Simulation summary

trigonal francium bismuth manganese chloride FrBiMnCl₆ (space group P312, #149) | r²SCAN+U+rVV10 | energy above hull: 38 meV/atom | density: 3.67 g/cm³ | formation energy with spin-orbit coupling: -1.511 eV/atom